TiSe3 (P2_1/m), (100) face, Se termination above Se and Ti, from the bulk band edges
functional: r²SCAN+rVV10
surface ionization energy: 4.80 eV

BaRu2Ga9 (P6/mmm)
functional: DFT (r2SCAN)
absorption of a small sphere in water (400 to 700 nm): 11 μm²/μm³
absorption of a small sphere in water (700 to 1350 nm): 3.8 μm²/μm³

InBiTeS2 (P2_1/m), magnesium incorporated on the indium sublattice
functional: r²SCAN+rVV10 with HSE06 band edges
transition level above valence band (+1/0): 0.12 eV
transition level below conduction band (+1/0): 1.49 eV
transition level above valence band (0/-1): 0.23 eV
transition level below conduction band (0/-1): 1.38 eV

Rb2Ag2ZrS2Se2 (C2), La substituting for Zr, 1 in 4
functional: r²SCAN+SOC
remark: doubtful: it includes the strain energy of another functional's geometry
substitution energy: 1.64 eV

Cr4CuGeS8 (F-43m), at 300 K
functional: DFT (r2SCAN)
frequency below which heat is carried in 100 nm grains (50%): 76 cm-1
frequency below which heat is carried in 100 nm grains (90%): 186 cm-1

CuEuLaS3 (Pnma)
functional: DFT (r2SCAN)
net magnetic moment: 1.17 μB per atom

Sn5CaTe6 (C2/m), mobile electrons
functional: r²SCAN + SOC
remark: The undoped crystal's own electrons and holes change the coefficient by 10 μV/K or more up to 10¹⁸ per cm³ at 600 K and up to 10¹⁹ at 900 K, and the second set's often at heavier doping and lower temperature too. Those values hang on the gap, and on giving electrons and holes the same relaxation time. r2SCAN usually makes a gap too narrow. HSE06 gives these bands a gap of 0.51 eV
Seebeck coefficient at 300 K (doping 1e+18 per cm³): -290 μV/K
Seebeck coefficient at 300 K (doping 1e+19 per cm³): -193 μV/K
Seebeck coefficient at 300 K (doping 1e+20 per cm³): -127 μV/K
Seebeck coefficient at 300 K (doping 1e+21 per cm³): -38 μV/K

CuHg2AlSe2S2 (Fmm2)
functional: DFT-PBEsol
volume: 23.0 Å³ per atom

C6H8B2O4 (P-1), +2.4% biaxial strain in the (010) plane
functional: HSE06+D3
theoretical band gap: 4.40 eV

PbCsAs (P6_3mc)
functional: r²SCAN+rVV10
bulk modulus: 25 GPa

ZnGeAsP (Cc), antisite phosphorus on the arsenic sublattice, in the growth that favours it most
functional: r²SCAN with HSE06 band edges
formation energy with Fermi level at valence band top (charge 0): 0.01 eV

ThCrS3 (Pnma), (001) surface, 11.7 Å film
functional: HISS
remark: not the ground state
largest spin moment on one atom: 3.447 μB

La2OBr3 (C2/m)
functional: r²SCAN + SOC
valence spin splitting: 0.00 meV
valence spin splitting coefficient α: 0.00 eV Å
conduction spin splitting: 0.00 meV
conduction spin splitting coefficient α: 0.00 eV Å

ScAlN2 (100) [wurtzite (11-20)]/LaCuO2 (01-12)
functional: r²SCAN+rVV10
work of separation: 1.51 J/m²
shortest distance across: 1.82 Å
interface dipole: 1.46 eV

Sr2CoTcO6 (P-1)
functional: r²SCAN+U
energy above hull: 0.0 meV/atom
density: 5.83 g/cm³

CoSi2 (Cmce)
functional: DFT (r2SCAN)
reflectance (450 nm): 37 %
reflectance (550 nm): 35 %
reflectance (633 nm): 37 %
reflectance (650 nm): 37 %

NaGaIn2Cl6 (R-3)
functional: mBEEF
formation energy: -1.27 eV per atom

MnGeSe3 (P21/m)
functional: r²SCAN+rVV10
elastic constant (C46): -2.1 GPa

(SiO2)0.594(Al2O3)0.143(ZrO2)0.263 glass
functional: r²SCAN+rVV10
remark: a learned potential made the glass
density: 3.09 g/cm³

C12H21ClO3Sn2 (P-1)
functional: r²SCAN+rVV10
mean Bader basin volume (Sn): 14.5 Å³
mean Bader basin volume (H): 7.2 Å³
mean Bader basin volume (C): 10.2 Å³
mean Bader basin volume (O): 15.5 Å³
mean Bader basin volume (Cl): 32.9 Å³

Co2SrBaO6 (P-6m2)
functional: r²SCAN+U
theoretical band gap: 1.35 eV

Cu5Pt4Co (P-1)
functional: DFT (r2SCAN)
nearest neighbours (Co–Pt): 2.57 Å
nearest neighbours (Cu–Cu): 2.58 Å

AuAsTe2 (P4/mmm)
functional: r²SCAN+rVV10
resistivity times mean free path along worst axis: 8.24 ×10⁻¹⁶ Ω m²

Ca3Ti2O7 (100)/MgS (100)
functional: r²SCAN+rVV10 with HSE06 band edges
valence offset (film less substrate): -1.98 eV
conduction offset (film less substrate): -1.78 eV

C11H12Cl2N2OS2 (P-1)
functional: r²SCAN+rVV10
electron mass (at 7° from [10−1]): 5.2 m_e
electron mass (at 11° from b): 12 m_e
electron mass (at 16° from [101]): 26 m_e

Y3ScMg4 (P4/mmm)
functional: DFT (r2SCAN)
shear modulus: 27.9 GPa
Young's modulus: 69.5 GPa
Poisson ratio: 0.25
density: 3.19 g/cm³
hydrostatic bulk modulus: 45.8 GPa
universal anisotropy index: 2.6

InZn2Au2AgY3 (Amm2)
functional: DFT (r2SCAN)
bulk modulus: 89 GPa

PdNiFe2N (P4/mmm)
functional: DFT (r2SCAN)
volume: 11.2 Å³ per atom

Bi2Te3 (C2/m)
functional: r²SCAN+D4
density: 7.41 g/cm³
energy above competing phases: 24 meV/atom
measured: Bi2Te3 (tetradymite, R-3m): density 7.7 g/cm³

AlGaP2 (P-4m2)
functional: DFT (r2SCAN)
lowest optical phonon at the zone centre (negative if imaginary): 133.7 cm⁻¹
mean lattice thermal conductivity at 300 K: 53.09 W/(m K)
lattice thermal conductivity across the c axis at 300 K: 57.05 W/(m K)
lattice thermal conductivity along the c axis at 300 K: 45.18 W/(m K)
mean lattice thermal conductivity at 300 K with a single isotope of each element: 54.69 W/(m K)

ScCu2Sb2O4Se2 (I4/mmm)
functional: r²SCAN+rVV10
field gradient Vzz (Cu): 1.28 ×10²¹ V/m²
field gradient's asymmetry (Cu): 0.00
quadrupole coupling size (Cu): 6.80 MHz
highest NQR line (Cu): 3.40 MHz
field gradient Vzz (Sc): -0.33 ×10²¹ V/m²
field gradient's asymmetry (Sc): 0.00

In3Ga2P4Sb (Cm), +1.5% shear strain between [100] and [010]
functional: r²SCANh
theoretical smallest direct gap: 1.333 eV
energy relative to the unstrained cell: 0.537 meV/atom
shear stress: 0.460 GPa